Crystal, Space group, Method, Mixing energy relative to Cs₆InAs₃ and K₆InAs₃ in the P21/m structure [meV atom⁻¹]
Cs₃K₉In₂As₆, Pm, GGA-PBE, 12.60